Simulation summary

With LDA, we obtain for neutral antisite Mn on the Ge sublattice (Mn_Ge) in trigonal Mn6BGe2 (P31m, No. 157) (pure-element reservoirs, 27-atom supercell) (remark: doubtful: it includes the strain energy of another functional's geometry) an E_form of 2.75 eV.